[r²SCAN] IrZr₃ in I4̄2m: density of states at the Fermi energy including spin-orbit interaction = 1.02 per eV per atom, cohesive energy Ec including the spin-orbit interaction = 6.37 eV atom⁻¹
[r²SCAN] TaWMn4 in P-3m1: density of states at the Fermi energy including spin-orbit interaction = 0.72 per eV per atom, cohesive energy Ec including the spin-orbit interaction = 4.67 eV atom⁻¹